Y2Ni3Ga in P63/mmc, (10-12) surface
functional: RPBE
adsorption energy of intact N2 (RPBE): -0.44 eV